A self-trapped hole (STH) in triclinic BaP<sub>8</sub> (#2) was studied in DFT (r2SCAN) (remark: no self-trapped carrier was found), where its E<sub>ST</sub> equals 0.00 eV.
A self-trapped hole in Sr2ZnN2 (I4/mmm) was studied in DFT (r2SCAN) (remark: no self-trapped carrier was found), where its E<sub>ST</sub> equals 0.00 eV.